formula & symmetry & method & states at the Fermi level [per eV per atom] \\
\hline
trigonal AgPd$_{2}$Se$_{3}$ & P$\bar{3}$m1 & r²SCAN & 0.053 \\
monoclinic ZrTi$_{2}$Ga & P2/m & r²SCAN & 0.84 \\